DFT results

At the r2SCAN level, CuZnSe2 (Pmn21) shows an Im ε_inter at ħω = 0.5 eV of 30, an Im ε_inter at ħω = 0.75 eV of 15, an Im ε_inter at ħω = 1 eV of 9.2, an Im ε_inter at ħω = 1.25 eV of 5.8, an Im ε_inter at ħω = 1.5 eV of 3.8 and an Im ε_inter at ħω = 2 eV of 1.4.
At the r2SCAN level, Ta2NbPt3 (Pmma) shows an Im ε_inter at ħω = 0.5 eV of 77, an Im ε_inter at ħω = 0.75 eV of 56, an Im ε_inter at ħω = 1 eV of 43, an Im ε_inter at ħω = 1.25 eV of 42, an Im ε_inter at ħω = 1.5 eV of 36 and an Im ε_inter at ħω = 2 eV of 30.
According to r2SCAN, Zn3GaAl (P63mc) has an Im ε_inter at ħω = 3 eV of 6.2 and an Im ε_inter at ħω = 5 eV of 1.3.
According to r2SCAN, CuIr2Te4 (Fd-3m) has an Im ε_inter at ħω = 0.5 eV of 13, an Im ε_inter at ħω = 0.75 eV of 22, an Im ε_inter at ħω = 1 eV of 19, an Im ε_inter at ħω = 1.25 eV of 5.5, an Im ε_inter at ħω = 1.5 eV of 6.5 and an Im ε_inter at ħω = 2 eV of 14.
According to r2SCAN, SrNi3Ge2 (P63/mmc) has an Im ε_inter at ħω = 0.5 eV of 28, an Im ε_inter at ħω = 0.75 eV of 18, an Im ε_inter at ħω = 1 eV of 16, an Im ε_inter at ħω = 1.25 eV of 13, an Im ε_inter at ħω = 1.5 eV of 13 and an Im ε_inter at ħω = 2 eV of 9.8.
According to r2SCAN, Y2PdAl6Si4 (R-3m) has an Im ε_inter at ħω = 0.5 eV of 16, an Im ε_inter at ħω = 0.75 eV of 19, an Im ε_inter at ħω = 1 eV of 24, an Im ε_inter at ħω = 1.25 eV of 17, an Im ε_inter at ħω = 1.5 eV of 16 and an Im ε_inter at ħω = 2 eV of 23.
At the r2SCAN level, Fe3ZnAl4 (P4/mmm) shows an Im ε_inter at ħω = 3 eV of 20 and an Im ε_inter at ħω = 5 eV of 13.
At the r2SCAN level, Sc6PdAg5 (Cmmm) shows an Im ε_inter at ħω = 0.5 eV of 65, an Im ε_inter at ħω = 0.75 eV of 19, an Im ε_inter at ħω = 1 eV of 8.0, an Im ε_inter at ħω = 1.25 eV of 6.2, an Im ε_inter at ħω = 1.5 eV of 6.7 and an Im ε_inter at ħω = 2 eV of 5.7.
At the r²SCAN+rVV10 level, NiSeS (P3m1) shows an Im ε_inter at ħω = 0.5 eV of 29, an Im ε_inter at ħω = 0.75 eV of 34, an Im ε_inter at ħω = 1 eV of 33, an Im ε_inter at ħω = 1.25 eV of 30, an Im ε_inter at ħω = 1.5 eV of 28 and an Im ε_inter at ħω = 2 eV of 24.
At the r2SCAN level, ScRu2Si (Fm-3m) shows an Im ε_inter at ħω = 0.5 eV of 69, an Im ε_inter at ħω = 0.75 eV of 26, an Im ε_inter at ħω = 1 eV of 15, an Im ε_inter at ħω = 1.25 eV of 7.1, an Im ε_inter at ħω = 1.5 eV of 3.5 and an Im ε_inter at ħω = 2 eV of 12.
According to r2SCAN, Mg5Rh3 (Cmmm) has an Im ε_inter at ħω = 3 eV of 8.2 and an Im ε_inter at ħω = 5 eV of 4.3.
At the r2SCAN level, HfTiCu3 (P4/nmm) shows an Im ε_inter at ħω = 0.5 eV of 38, an Im ε_inter at ħω = 0.75 eV of 28, an Im ε_inter at ħω = 1 eV of 37, an Im ε_inter at ħω = 1.25 eV of 29, an Im ε_inter at ħω = 1.5 eV of 26 and an Im ε_inter at ħω = 2 eV of 25.